Simulation summary

Compound; Symmetry; Case; Functional; Remark; Result
ZnNiF4; P-1; at 300 K; r2SCAN+U; -; "κ_ph ∥ a 2.0 W/(m·K); lattice thermal conductivity κ_l in the b direction 1.9 W/(m·K); c-axis lattice thermal conductivity 2.6 W/(m·K)"
scandium(III) selenide; Fddd; at a temperature of 600 K; DFT (r2SCAN); -; "κ_ph ∥ a 2.1 W/(m·K); lattice thermal conductivity κ_l in the b direction 2.1 W/(m·K); c-axis lattice thermal conductivity 2.0 W/(m·K)"
Y3CuGeS7; P63; at 300 K; DFT (r2SCAN); -; "κ_ph ∥ a 1.9 W/(m·K); lattice thermal conductivity κ_l in the b direction 1.9 W/(m·K); c-axis lattice thermal conductivity 2.3 W/(m·K)"
AlCr3VS8; R3m; at 300 K; DFT (r2SCAN); -; "κ_ph ∥ a 8.5 W/(m·K); lattice thermal conductivity κ_l in the b direction 8.5 W/(m·K); c-axis lattice thermal conductivity 7.4 W/(m·K)"
diphosphorus trisulfide; Pmn2₁; at a temperature of 600 K; r2SCAN+rVV10; -; "lattice heat conductivity 2.1 W/(m·K); lattice thermal conductivity κ_l in the absence of isotopic disorder 2.1 W/(m·K); lattice contribution to the thermal conductivity with 100 nm grains 1.8 W/(m·K); lattice thermal diffusivity (D_lat) 1.3 mm²/s; heat capacity at constant volume (C_v) 1.60 MJ/(m³ K); heat-capacity-weighted anharmonic linewidth-to-frequency ratio in percent 2.9"
MgAgAs-type PtTiGe; -; at a temperature of 300 K; DFT (r2SCAN); -; "lattice heat conductivity 27 W/(m·K); lattice thermal conductivity κ_l in the absence of isotopic disorder 28 W/(m·K); lattice contribution to the thermal conductivity with 100 nm grains 12 W/(m·K); lattice thermal diffusivity (D_lat) 12 mm²/s; heat capacity at constant volume (C_v) 2.19 MJ/(m³ K); heat-capacity-weighted anharmonic linewidth-to-frequency ratio in percent 0.40"
ScBiS₃; P2₁/m; at a temperature of 600 K; r2SCAN+rVV10; -; "lattice heat conductivity 1.5 W/(m·K); lattice thermal conductivity κ_l in the absence of isotopic disorder 1.5 W/(m·K); lattice contribution to the thermal conductivity with 100 nm grains 1.2 W/(m·K); lattice thermal diffusivity (D_lat) 0.94 mm²/s; heat capacity at constant volume (C_v) 1.62 MJ/(m³ K); heat-capacity-weighted anharmonic linewidth-to-frequency ratio in percent 5.2"
InAl₃B₄O₁₂; R32; at a temperature of 300 K; DFT (r2SCAN); -; "κ_ph ∥ a 9.9 W/(m·K); lattice thermal conductivity κ_l in the b direction 9.9 W/(m·K); c-axis lattice thermal conductivity 11 W/(m·K)"
Cu₂SiSe₃; Cc; at a temperature of 300 K; DFT (r2SCAN); -; "κ_ph ∥ a 3.6 W/(m·K); lattice thermal conductivity κ_l in the b direction 3.6 W/(m·K); c-axis lattice thermal conductivity 3.8 W/(m·K)"
potassium tetrafluoroaluminate; P2₁/m; at a temperature of 300 K; DFT (r2SCAN); -; "κ_ph ∥ a 1.7 W/(m·K); lattice thermal conductivity κ_l in the b direction 5.0 W/(m·K); c-axis lattice thermal conductivity 4.1 W/(m·K)"
RuInO₄; P2₁/c; at a temperature of 300 K; DFT (r2SCAN); -; "κ_ph ∥ a 12 W/(m·K); lattice thermal conductivity κ_l in the b direction 10 W/(m·K); c-axis lattice thermal conductivity 12 W/(m·K)"
HfMnCuSe₄; Imma; at a temperature of 300 K; DFT (r2SCAN); "metallic, and in good metals electrons carry most of the heat; the lattice part leaves out scattering by electrons, so may be too high"; "κ_ph ∥ a 3.3 W/(m·K); lattice thermal conductivity κ_l in the b direction 2.6 W/(m·K); c-axis lattice thermal conductivity 2.2 W/(m·K)"